Computed values

[r2SCAN+D3(BJ)] BiSbSeTe2 (Cm, monoclinic): volume of the conventional unit cell (Z = 6) = 952.4 Å³
[AM05] Rb5CuBi2 (R-3m, rhombohedral): unit cell volume (hexagonal axes, Z = 3) = 1003 Å³
[PBEsol] Ga2Al3N5 (Imm2): unit-cell volume (20 atoms) = 216.5 Å³, volume per atom = 10.83 Å³
[r2SCAN] TaNi3S4 (P-43m, cubic): unit-cell volume = 153.0 Å³, number of formula units Z = 1
[r2SCAN+U] MnTaO3F (C2/m, monoclinic): cell volume V (48 atoms) = 587.0 Å³
[PBEsol] Pt4Cu3Al (I4/mmm, tetragonal): cell volume V (Z = 2) = 215.8 Å³
[r2SCAN+U] Zn3V2Si4O14 (C2/c, monoclinic): volume of the unit cell = 1032 Å³, number of atoms in the cell = 92
[revTPSS] FeAl6 (Cmcm, orthorhombic): unit-cell volume = 411.6 Å³, number of formula units Z = 4, volume per atom = 14.70 Å³
[vdW-DF-cx] Ca2HfSnO6 (C2/m, monoclinic): cell volume (20 atoms) = 257.4 Å³
[PBE] orthorhombic strontium stannate (Pnma, orthorhombic): unit cell volume (20 atoms) = 275.7 Å³
[PBE] TiWCo4 (P-6m2, hexagonal): volume of the conventional unit cell (Z = 2) = 146.3 Å³, volume per atom = 12.19 Å³
[PBEsol] SmNiFeIn2 (I-4m2, tetragonal): unit cell volume (10 atoms) = 203.5 Å³, volume per atom = 20.35 Å³